First-principles data

formula & symmetry & system & method & result \\
\hline
tetragonal MgO12Pb4Ti2W & I4/mmm & - & DFT (r2SCAN) & first-neighbor distance r(Ti–O) 1.81 angstrom; first-neighbor distance r(W–O) 1.90 angstrom; first-neighbor distance r(Mg–O) 2.05 angstrom; first-neighbor distance r(Pb–O) 2.78 angstrom \\
Al5NiRh2Ru2 & - & thin (110)-oriented layer, thickness ≈ 8 Å, Cu substituted for the outermost Ru & DFT (r2SCAN) & E_vac − EF 4.87 eV \\
Pd7Pt2 & P-31m & - & r2SCAN + SOC & total spin magnetisation (μ₀M_spin) 0.33 T \\
MnF6 & P-1 & - & r2SCAN+U+rVV10 & bulk modulus B0 21 GPa \\